When a HfIrGe(100) slab [Pnma, no. 62] (9.7 Å thick) is calculated with HSE06 (remark: doubtful: it includes the strain energy of another functional's geometry), the surface energy is 2.06 J/m². When SrUCl<sub>6</sub> [R-3, no. 148] is calculated with r2SCAN+U, the site moments (U) is 1.89 μB. When MgTaI4 [R-3m] is calculated with HSE06+D3(BJ), the volume is 28.6 Å³ per atom. We ran r2SCAN+rVV10 on trigonal Ge<sub>2</sub>Sb<sub>2</sub>Te<sub>5</sub>(0001) covered by orthorhombic PtSi(101) and found that its shortest distance across is 2.68 Å and its interface dipole is 0.656 eV. When Ti<sub>2</sub>VIr<sub>2</sub>CoAl<sub>2</sub> [I-4, no. 82] is calculated with PET-OMat-S (machine-learned potential), the transverse speed of sound in a polycrystal is 3.090 km/s and the elastic Debye temperature is 424.6 K. When SrCu<sub>2</sub> [Fd-3m, no. 227] (using the SrPt<sub>2</sub> cell parameters) is calculated with WC, the computed band gap is 0.00 eV. In experiments on ZrS2 (P-3m1), the cohesive energy is 5.98 eV per atom (heats of formation) and the density is 3.82 g/cm³ (pycnometry). When ZrS2 [R-3m] is calculated with r2SCAN+rVV10, the energy above hull is 8 meV/atom, the cohesive energy is 5.83 eV/atom and the density is 3.67 g/cm³. When NiAlGa [Amm2] (on the lattice of NiZnGa) is calculated with r²SCAN, the density of states within about 0.2 eV of the Fermi level is 0.352 states/eV per atom. When Sc<sub>3</sub>CuGa<sub>3</sub> [C2/m, no. 12] is calculated with r²SCAN, the bulk modulus is 91 GPa. We ran r2SCAN shifted to the HSE06 gap with spin–orbit coupling on PbNp<sub>2</sub>O<sub>8</sub> [C2/m, no. 12] and found that its computed onset above band gap is 0.23 eV, its onset of direct absorption at 10 per μm is 2.34 eV, its direct absorption at 589 nm is 2.9 per μm and its efficiency of an ideal solar cell 0.5 μm thick by direct absorption is 20.4 %. We ran HSE06 on Na<sub>3</sub>Cr<sub>3</sub>GeO<sub>8</sub> [R-3m, no. 166] and found that its sizes of the largest moments within atomic spheres (Cr) is 2.47 μB. We ran r2SCAN with HSE06 band edges on H<sub>i</sub> in alpha-bismuth orthoarsenate (in the growth environment that most promotes this defect) and found that its formation energy with Fermi level in mid gap is 0.32 eV.